First-principles data

crystal; symmetry; case; method; remark; result; lab value
Sc2PdCuAl4; Amm2; -; PET-MAD-S 1.6 (machine-learned potential); -; "G_VRH 60.01 GPa; aggregate Young's modulus Y (VRH) 148.8 GPa; Poisson's ratio (Voigt–Reuss–Hill average) 0.240; polycrystalline longitudinal sound velocity 6.205 km s⁻¹; transverse acoustic velocity vT in polycrystalline form 3.631 km s⁻¹; elastic-constant Debye temperature TD 468.3 K"; -
Hf1 V5 W2; I4/mmm; -; PET-MAD-S 1.6 (machine-learned potential); -; "G_VRH 45.70 GPa; aggregate Young's modulus Y (VRH) 126.0 GPa; elastic constant C11 247.6 GPa; elastic constant C12 132.2 GPa; elastic constant C13 136.1 GPa; elastic constant C33 250.3 GPa"; -
C2 Cr1 Hf1 N2 Ti2; Cm; periodic 2/2 multilayer; MACE-MPA-0 (machine-learned potential); -; "G_VRH 146.4 GPa; aggregate Young's modulus Y (VRH) 363.7 GPa; highest Γ-point phonon frequency of the simulation cell 637.5 cm⁻¹; Poisson's ratio (Voigt–Reuss–Hill average) 0.242; polycrystalline longitudinal sound velocity 7.411 km s⁻¹; transverse acoustic velocity vT in polycrystalline form 4.325 km s⁻¹"; -
N1 O1 Zr6; R-3; -; PET-OMat-S (machine-learned potential); -; "G_VRH 59.29 GPa; aggregate Young's modulus Y (VRH) 153.9 GPa; elastic constant C11 196.4 GPa; elastic constant C12 88.87 GPa; elastic constant C13 88.52 GPa; elastic constant C33 221.6 GPa"; -
Cd7 S2 Se3 Te2; R3m; -; Stillinger-Weber (force field); -; "G_VRH 27.99 GPa; aggregate Young's modulus Y (VRH) 70.88 GPa; elastic constant C11 87.49 GPa; elastic constant C12 31.36 GPa; elastic constant C13 30.04 GPa; elastic constant C33 97.45 GPa"; -
ordered Ga0.5Al2.5P2N; Cm; -; PET-OMAD-S+D3(BJ) (machine-learned potential); -; "G_VRH 51.90 GPa; aggregate Young's modulus Y (VRH) 133.9 GPa; Poisson's ratio (Voigt–Reuss–Hill average) 0.290; empirically estimated Vickers hardness 7.836 GPa; polycrystalline longitudinal sound velocity 7.590 km s⁻¹; transverse acoustic velocity vT in polycrystalline form 4.125 km s⁻¹"; -
Be2 Hg1 S1 Se2; Cmc2_1; -; r²SCAN; -; "G_VRH 38.66 GPa; aggregate Young's modulus Y (VRH) 98.54 GPa; Poisson's ratio (Voigt–Reuss–Hill average) 0.275; polycrystalline longitudinal sound velocity 4.634 km s⁻¹; transverse acoustic velocity vT in polycrystalline form 2.583 km s⁻¹"; -
S1 Se2 Y2; P-1; -; PET-OMat-S (machine-learned potential); -; "G_VRH 28.13 GPa; aggregate Young's modulus Y (VRH) 69.31 GPa; highest Γ-point phonon frequency of the simulation cell 269.1 cm⁻¹; ΔE_mix vs. C2/m Y2Se3 and C2/m Y2S3 -1.245 meV atom⁻¹; Poisson's ratio (Voigt–Reuss–Hill average) 0.232; polycrystalline longitudinal sound velocity 4.301 km s⁻¹"; -
BaAu3Si; Pm-3m; -; PET-MAD-S 1.6 (machine-learned potential); -; "G_VRH 12.47 GPa; aggregate Young's modulus Y (VRH) 35.03 GPa; structural energy difference relative to the I4mm form 57.55 meV atom⁻¹; Poisson's ratio (Voigt–Reuss–Hill average) 0.405"; -
Fe1 H1 O1 Se1; Pm; -; PET-OMat-S (machine-learned potential); doubtful: it relaxed to a cell whose proportions differ from the given one's by over 8%; "G_VRH 11.24 GPa; aggregate Young's modulus Y (VRH) 29.46 GPa; Poisson's ratio (Voigt–Reuss–Hill average) 0.310; polycrystalline longitudinal sound velocity 3.148 km s⁻¹; transverse acoustic velocity vT in polycrystalline form 1.651 km s⁻¹; elastic-constant Debye temperature TD 221.5 K"; -
ordered SrZr0.5Ti0.5N2; P4mm; -; PET-MAD-S 1.6 (machine-learned potential); -; "G_VRH 41.71 GPa; aggregate Young's modulus Y (VRH) 111.8 GPa; elastic constant C11 148.6 GPa; elastic constant C12 135.6 GPa; elastic constant C13 74.70 GPa; elastic constant C33 179.3 GPa"; -
Al6 Ga2 Mn1; P-62m; -; MACE-MPA-0 (machine-learned potential); -; "G_VRH 23.20 GPa; aggregate Young's modulus Y (VRH) 63.34 GPa; elastic constant C11 120.3 GPa; elastic constant C12 73.26 GPa; elastic constant C13 62.16 GPa; elastic constant C33 86.00 GPa"; -
Sr2As2O2Te2Se; C2/m; -; MACE-MPA-0 (machine-learned potential); -; "G_VRH 14.94 GPa; aggregate Young's modulus Y (VRH) 38.59 GPa; highest Γ-point phonon frequency of the simulation cell 654.6 cm⁻¹; Poisson's ratio (Voigt–Reuss–Hill average) 0.292; polycrystalline longitudinal sound velocity 3.150 km s⁻¹; transverse acoustic velocity vT in polycrystalline form 1.707 km s⁻¹"; -
BaTiN2; P4/nmm; -; PET-OMAD-S (machine-learned potential); -; "G_VRH 48.67 GPa; aggregate Young's modulus Y (VRH) 126.7 GPa; elastic constant C11 173.9 GPa; elastic constant C12 135.3 GPa; elastic constant C13 63.91 GPa; elastic constant C33 128.9 GPa"; -
Al3BAsP3; Cm; -; PET-MAD-S 1.6 (machine-learned potential); -; "G_VRH 59.39 GPa; aggregate Young's modulus Y (VRH) 145.9 GPa; highest Γ-point phonon frequency of the simulation cell 644.4 cm⁻¹; ΔE_mix vs. Cm Al3BAs4 and Cm Al3BP4 -23.70 meV atom⁻¹; Poisson's ratio (Voigt–Reuss–Hill average) 0.228; empirically estimated Vickers hardness 8.968 GPa"; -
Cd5 Hg1 S4 Te2; P3m1; -; MACE-MPA-0 (machine-learned potential); -; "G_VRH 13.17 GPa; aggregate Young's modulus Y (VRH) 35.76 GPa; elastic constant C11 59.42 GPa; elastic constant C12 35.51 GPa; elastic constant C13 29.13 GPa; elastic constant C33 71.71 GPa"; -
Si (elemental silicon); P4_32_12; -; SevenNet-0 (machine-learned potential); -; "G_VRH 18.41 GPa; aggregate Young's modulus Y (VRH) 48.81 GPa; elastic constant C11 85.66 GPa; elastic constant C12 43.00 GPa; elastic constant C13 33.54 GPa; elastic constant C33 49.64 GPa"; Si (Fd-3m): shear modulus = 66.2 GPa, Young's modulus = 179 GPa
TiMoPbC; P63mc; -; PET-OMat-S (machine-learned potential); -; "G_VRH 55.33 GPa; aggregate Young's modulus Y (VRH) 144.3 GPa; elastic constant C11 201.7 GPa; elastic constant C12 77.02 GPa; elastic constant C13 87.76 GPa; elastic constant C33 196.1 GPa"; -
TiSiO4 (titanium orthosilicate); I4_1/amd; -; PET-OMAD-S (machine-learned potential); -; "G_VRH 102.8 GPa; aggregate Young's modulus Y (VRH) 268.1 GPa; elastic constant C11 393.2 GPa; elastic constant C12 91.56 GPa; elastic constant C13 168.8 GPa; elastic constant C33 425.1 GPa"; -
Ca1 Rh1 Zn1; Pnma; -; SevenNet-0 (machine-learned potential); -; "G_VRH 19.88 GPa; aggregate Young's modulus Y (VRH) 54.69 GPa; Poisson's ratio (Voigt–Reuss–Hill average) 0.376; polycrystalline longitudinal sound velocity 4.130 km s⁻¹; transverse acoustic velocity vT in polycrystalline form 1.842 km s⁻¹; elastic-constant Debye temperature TD 229.2 K"; -
C20H12N4S4; C2/c; -; rVV10; doubtful: the cell isn't fully relaxed; "G_VRH 5.24 GPa; aggregate Young's modulus Y (VRH) 13.71 GPa; Poisson's ratio (Voigt–Reuss–Hill average) 0.310"; -
Ca1 Hg1 Sr4; P4/mmm; -; PET-OMAD-S (machine-learned potential); -; "G_VRH 10.43 GPa; aggregate Young's modulus Y (VRH) 25.82 GPa; elastic constant C11 35.29 GPa; elastic constant C12 5.34 GPa; elastic constant C13 11.25 GPa; elastic constant C33 22.47 GPa"; -
MgCd4STe4; I-4m2; on the lattice of MgHg4STe4; SevenNet-l3i5 (machine-learned potential); -; "G_VRH 12.52 GPa; aggregate Young's modulus Y (VRH) 33.42 GPa; elastic constant C11 55.01 GPa; elastic constant C12 19.05 GPa; elastic constant C13 28.52 GPa; elastic constant C33 41.60 GPa"; -
Al1 Ca8 Cd1 Zn6; Cmmm; -; PET-OMat-S (machine-learned potential); -; "G_VRH 22.13 GPa; aggregate Young's modulus Y (VRH) 53.70 GPa; Poisson's ratio (Voigt–Reuss–Hill average) 0.213; polycrystalline longitudinal sound velocity 4.191 km s⁻¹; transverse acoustic velocity vT in polycrystalline form 2.530 km s⁻¹; elastic-constant Debye temperature TD 282.6 K"; -
AgAl3As2Se2; P-4m2; -; GGA-PBEsol; -; "G_VRH 25.70 GPa; aggregate Young's modulus Y (VRH) 68.28 GPa; elastic constant C11 112.0 GPa; elastic constant C12 32.58 GPa"; -
Lu1 Ru1 Sn1; P4/nmm; -; PET-OMat-S (machine-learned potential); -; "G_VRH 28.83 GPa; aggregate Young's modulus Y (VRH) 77.32 GPa; elastic constant C11 149.6 GPa; elastic constant C12 59.04 GPa; elastic constant C13 46.28 GPa; elastic constant C33 130.1 GPa"; -
B4N2PAs; P3m1; -; MACE-MPA-0 (machine-learned potential); -; "G_VRH 87.58 GPa; aggregate Young's modulus Y (VRH) 228.0 GPa; elastic constant C11 291.5 GPa; elastic constant C12 124.0 GPa; elastic constant C13 124.4 GPa; elastic constant C33 418.3 GPa"; -
Al3 Ru1 W2; P6_3/mmc; -; MACE-MPA-0 (machine-learned potential); -; "G_VRH 85.29 GPa; aggregate Young's modulus Y (VRH) 227.5 GPa; elastic constant C11 321.6 GPa; elastic constant C12 158.4 GPa; elastic constant C13 181.5 GPa; elastic constant C33 380.8 GPa"; -
Hf1 N3 Zr2; P2_1/m; -; MACE-MPA-0 (machine-learned potential); -; "G_VRH 130.1 GPa; aggregate Young's modulus Y (VRH) 333.9 GPa; Poisson's ratio (Voigt–Reuss–Hill average) 0.284; polycrystalline longitudinal sound velocity 6.821 km s⁻¹; transverse acoustic velocity vT in polycrystalline form 3.748 km s⁻¹; elastic-constant Debye temperature TD 542.6 K"; -
Ga1 Pb1 Rh2 Y1; P4/nmm; -; MACE-MPA-0 (machine-learned potential); -; "G_VRH 18.37 GPa; aggregate Young's modulus Y (VRH) 51.94 GPa; elastic constant C11 112.6 GPa; elastic constant C12 83.66 GPa; elastic constant C13 99.68 GPa; elastic constant C33 131.5 GPa"; -
Al1 Cu1 Mg1; P-62m; -; PET-OMat-S (machine-learned potential); -; "G_VRH 31.29 GPa; aggregate Young's modulus Y (VRH) 82.54 GPa; elastic constant C11 113.1 GPa; elastic constant C12 60.01 GPa; elastic constant C13 56.92 GPa; elastic constant C33 110.7 GPa"; -
Al2 Cr1 Mn1; P4/mmm; -; HSE; doubtful; "G_VRH 64.05 GPa; aggregate Young's modulus Y (VRH) 125.1 GPa; elastic constant C11 153.3 GPa; elastic constant C12 -16.53 GPa; elastic constant C13 15.31 GPa; elastic constant C33 51.21 GPa"; -